{"formula": "KThO(AsO₄)", "sg": "C2/c", "xc": "r2SCAN shifted to the HSE06 gap", "refractive index at 589 nm for light polarized almost perpendicular to the bc plane": 1.70, "n_b(589 nm)": 1.72, "refractive index (589 nm, 5° from c)": 1.77}
{"formula": "Rb3Pr2BiS6", "sg": "C2/m", "xc": "r2SCAN+rVV10", "remark": "4f levels left out", "E_hull [meV atom⁻¹]": 0.0, "ρ_calc [g/cm³]": 4.46, "formation enthalpy with spin-orbit coupling [eV/atom]": -1.698}
{"formula": "ordered In₀.₅Ga₁.₅O₃", "sg": "P1̄", "case": "hydrogen interstitial, growth conditions giving the lowest defect formation energy", "xc": "r2SCAN with HSE06 band edges", "defect formation energy at the valence band maximum (q = +1) [eV]": -2.23, "defect formation energy at the valence band maximum (q = 0) [eV]": 1.50}
{"formula": "VCo₂Ir", "sg": "P4/mmm", "xc": "r2SCAN", "magnitude of the spin contribution to the vanadium magnetic moment in the presence of SOC [μ_B]": 0.97, "magnitude of the spin contribution to the cobalt magnetic moment in the presence of SOC [μ_B]": 1.39, "magnitude of the spin contribution to the iridium magnetic moment in the presence of SOC [μ_B]": 0.22, "total spin magnetic moment with spin-orbit coupling [μB per formula unit]": 1.70}
{"formula": "GdSiO", "sg": "C2/m", "xc": "HSE06", "directional harmonic mean hole mass ⟨1/m_h*⟩⁻¹ [m0]": 0.838, "maximum atom-resolved spin moment [μ_B]": 6.934}
{"formula": "Y₃Ga₅", "sg": "Cmcm", "xc": "r2SCAN", "worst-axis ρ_0λ [×10⁻¹⁶ Ω m²]": 31.6}
{"formula": "tetragonal LiMnO₂", "xc": "r2SCAN+U", "pressure coefficient of the band gap dE_g/dP [meV/GPa]": -21.0, "calculated volumetric deformation potential of the energy gap [eV]": 2.13, "calculated direct band gap deformation potential ∂E_g,dir/∂ln V [eV]": 2.10, "log-log slope of magnetic moment versus volume": 0.13, "bulk modulus B [GPa]": 101}
{"formula": "Eu2O2S", "sg": "P-3m1", "case": "(10-11) surface, 11.9 Å film", "xc": "HSE06", "total magnetic moment per atom [μB per atom]": 2.40}
{"formula": "Sr₂NbN₃", "sg": "C2/c", "xc": "r2SCAN", "bulk modulus [GPa]": 78}
{"formula": "Ca3Ta2O8", "sg": "C2/c", "case": "at 300 K", "xc": "r2SCAN", "median mean free path of heat carriers [nm]": 15, "median speed of heat-carrying phonons [km/s]": 2.7, "median phonon scattering time for heat-carrying modes [ps]": 4.9}
{"formula": "V2WMoSi4", "sg": "Pmm2", "xc": "MACE-MPA-0 (machine-learned potential)", "remark": "without LO-TO splitting", "ω_max(Γ) [cm^-1]": 306}
{"formula": "Ga₅Al₂P₃Sb₄", "sg": "R3m", "xc": "r2SCAN", "cell volume per atom [Å^3/atom]": 25.1}